First-principles data

Crystal	Symmetry	Method	Isochoric molar heat capacity at 50 K [J/(mol K)]	Isochoric molar heat capacity at 100 K [J/(mol K)]	Isochoric molar heat capacity at 200 K [J/(mol K)]	Isochoric molar heat capacity at 298 K [J/(mol K)]	Isochoric molar heat capacity at 600 K [J/(mol K)]	Isochoric molar heat capacity at 1000 K [J/(mol K)]
Cs2AuH5	I4mm	r²SCAN	62.4	76.0	98.4	118.4	156.0	177.6
BaNbSbO6	P-31c	r²SCAN	38.7	77.4	135.9	171.0	207.9	217.8
Rb7NaSi8	Pa-3	r²SCAN	187	274	346	371	392	397
thallium tetrafluoroaluminate (TlAlF4)	C2/c	r²SCAN	34.8	63.6	102.6	122.4	141.6	146.4
NiTiF6	R-3	r2SCAN+U	26.4	75.2	135.2	162.4	188.8	195.2
K2VBr2F4	Fmmm	r2SCAN+U	76.5	135.0	182.7	200.7	217.8	222.3
MnN2Se2	C2/m	r2SCAN+rVV10	47.5	83.5	105.5	111.0	116.0	119.5
Zn2VO4	Imma	r2SCAN+U	18.9	54.6	108.5	135.8	163.1	170.1
Cd2GeSiAs4	I-4	r2SCAN+rVV10	64.8	121.6	169.6	184.8	195.2	198.4
rubidium periodate (RbIO4)	I41/a	r²SCAN	45.0	75.0	103.2	118.2	138.0	145.2
Ca2TiO4	Fddd	r²SCAN	17.5	58.8	110.6	135.8	162.4	170.1
BaPdSn3	I4mm	r²SCAN	65.5	102.5	118.5	122.0	124.0	124.5
InHf3F15	R-3c	r²SCAN	65	179	327	393	450	466
CdCON2H4Cl2	P-1	r2SCAN+rVV10	48	90	131	155	199	227
Rb3KTl2Cl6	C2/m	r2SCAN+rVV10	172	253	287	293	298	299
Ba2TmCu3O6	P4/mmm	r²SCAN	65	140	220	254	286	294
Ag2MgTiS4	I-4	r²SCAN	64.8	112.8	162.4	180.0	194.4	197.6
Ba5CaTe6	C2/m	r2SCAN+rVV10	182	260	289	294	298	299
Na2CoS2	Ibam	r²SCAN	34.0	75.5	107.0	116.0	122.5	124.0
Ba3MgSb2O9	P-3m1	r²SCAN	52	144	253	303	352	366
Cu2Mg7O9	P-1	r²SCAN	18	97	259	342	418	437
scandium aluminate (ScAlO3)	P21/m	r²SCAN	4.5	23.5	62.5	86.0	112.5	120.0
scheelite hafnium germanate (HfGeO4)	-	r²SCAN	12.0	39.0	81.6	106.8	135.6	144.0
double perovskite Sr2EuRuO6	-	r²SCAN	42	102	173	206	237	245